First-principles data

Task: estimate the r2SCAN+rVV10 result for monoclinic Ti2V2C3 (space group C2/m).
Answer: volume of the unit cell 149.9 Å³ and number of formula units Z 2

Q: What does r²SCAN give for tetragonal Rb2AgTeH (space group P4/mmm)?
A: The volume of the unit cell is 150.4 Å³ and the number of formula units Z is 1.

Q: What does r²SCAN give for SrLaIrN2 (space group I4mm)?
A: The volume of the unit cell (10 atoms) is 183.4 Å³ and the volume per atom is 18.34 Å³.

Task: estimate the SOGGA11 result for zinc-blende MgSe (space group F-43m).
Answer: volume of the unit cell 225.1 Å³, number of formula units Z 4 and volume per atom 28.13 Å³

Q: What does GGA-PBE give for inverse perovskite Ba3PbO?
A: The volume of the unit cell is 168.1 Å³, the number of atoms in the cell is 5 and the volume per atom is 33.61 Å³.

Task: estimate the r²SCAN result for orthorhombic FeZn2 (space group Cmcm).
Answer: volume of the unit cell (Z = 4) 156.6 Å³ and volume per atom 13.05 Å³

Q: What does r²SCAN give for cubic Nb2MoIr (space group Fm-3m)?
A: The volume of the unit cell is 261.2 Å³ and the number of formula units Z is 4.

Q: What does r²SCAN give for cubic Zn2Ge3O8 (space group P4332)?
A: The volume of the unit cell (52 atoms) is 557.4 Å³.

Q: What does vdW-DF2 give for rhombohedral Ag3CuBr8 (space group R-3m)?
A: The volume of the unit cell (hexagonal axes, 36 atoms) is 1020 Å³ and the volume per atom is 28.34 Å³.

Q: What does PBE+U give for monoclinic Ba3SrNi2O6 (space group Cc)?
A: The volume of the unit cell (48 atoms) is 820.3 Å³.

Q: What does GFN1-xTB (tight binding) give for rhombohedral In2GaAlP4 (space group R3m)?
A: The volume of the unit cell (hexagonal axes, 24 atoms) is 573.1 Å³.

Task: estimate the MACE-MPA-0 (machine-learned potential) result for orthorhombic NiAg8In5 (space group Amm2).
Answer: volume of the unit cell 537.1 Å³ and number of atoms in the cell 28